Compound & Space group & System & lab value & Functional & Remark & Result \\
\hline
Sc$_{2}$SiGeO$_{7}$ & No. 74 & - & - & PBEsol & - & hole mass (harmonic mean over directions) 1.596 m_e \\
LuGeNO$_{2}$ & No. 74 & - & - & TM & - & hole mass (harmonic mean over directions) 0.699 m_e \\
HgCd3Se2Te2 & Cmm2 & - & - & GLLB-SC & - & hole mass (harmonic mean over directions) 0.126 m_e \\
chalcopyrite-type ZGP & - & biaxial ε$_{∥}$ = -0.5%, (110) plane & unstrained ZnGeP2 (chalcopyrite, I-42d): hole mass 0.5 m_e & GAM & - & hole mass (harmonic mean over directions) 0.265 m_e; energy relative to the unstrained cell 0.629 meV/atom; mean in-plane stress, positive in tension -0.877 GPa \\
C$_{2}$N$_{2}$Te & No. 64 & at 1.5 GPa & - & rVV10 & - & hole mass (harmonic mean over directions) 0.877 m_e \\
CsPbBiBr6 & P312 & - & - & PBEsol & doubtful & hole mass (harmonic mean over directions) 8.543 m_e \\
Sn$_{2}$Pb$_{3}$SeTe$_{4}$ & No. 160 & - & - & LDA & doubtful & hole mass (harmonic mean over directions) 0.096 m_e \\
TaVMo$_{2}$O$_{11}$ & No. 160 & - & - & r2SCAN+D3(BJ) & doubtful & hole mass (harmonic mean over directions) 2.492 m_e \\
Cu$_{2}$CdGeS$_{2}$Se$_{2}$ & No. 5 & - & - & r2SCAN & - & hole mass (harmonic mean over directions) 0.274 m_e \\
Ba2LuVO6 & Fm-3m & - & - & HSE06 & doubtful & hole mass (harmonic mean over directions) 1.958 m_e \\
CdMg3O4 & R3m & - & - & r2SCAN & - & hole mass (harmonic mean over directions) 1.256 m_e \\
dimagnesium silicate & No. 164 & - & - & BLYP & - & hole mass (harmonic mean over directions) 3.443 m_e \\
gallium antimonate & No. 12 & +0.75% [010]/[001] shear strain & - & r2SCAN & doubtful & hole mass (harmonic mean over directions) 6.334 m_e \\
GeCdZn5Se7 & R3m & - & - & PBEsol & - & hole mass (harmonic mean over directions) 0.402 m_e \\
Cu$_{2}$InAlTe$_{2}$Se$_{2}$ & No. 1 & - & - & LDA & - & hole mass (harmonic mean over directions) 0.158 m_e \\
AlGaTe3 & P21/m & - & - & LDA & - & hole mass (harmonic mean over directions) 0.369 m_e \\
La$_{2}$NSeF & No. 12 & - & - & HISS & doubtful & hole mass (harmonic mean over directions) 1.419 m_e \\
C$_{18}$H$_{15}$ClF$_{3}$NO & No. 1 & - & - & r2SCAN+D3(BJ) & doubtful & hole mass (harmonic mean over directions) 5.234 m_e \\
In$_{2}$Al$_{3}$As$_{2}$Sb$_{3}$ & No. 160 & - & - & PBEsol & doubtful: the gap is so narrow that the bands may be inverted & hole mass (harmonic mean over directions) 0.079 m_e \\
ordered Cs$_{2}$Te$_{0.5}$Se$_{0.5}$ & No. 123 & - & - & LDA (VWN) & doubtful & hole mass (harmonic mean over directions) 2.016 m_e \\
Be$_{2}$Zn$_{2}$STe$_{3}$ & No. 6 & - & - & r2SCAN & - & hole mass (harmonic mean over directions) 0.305 m_e \\
Al$_{7}$As$_{4}$Sb$_{3}$ & No. 146 & uniaxial strain ∥ [0001]: +0.8% & - & LAK & - & hole mass (harmonic mean over directions) 0.272 m_e \\
BeHg$_{2}$Se$_{2}$Te & No. 44 & - & - & r2SCAN & - & hole mass (harmonic mean over directions) 0.110 m_e; shear modulus (Hill average) 20.66 GPa; Young's modulus (Hill average) 54.79 GPa; Poisson's ratio (Hill average) 0.326; longitudinal speed of sound in a polycrystal 3.330 km/s \\
Ga$_{2}$BPAs$_{2}$ & No. 44 & - & - & PBEsol & doubtful: the gap is so narrow that the bands may be inverted & hole mass (harmonic mean over directions) 0.174 m_e \\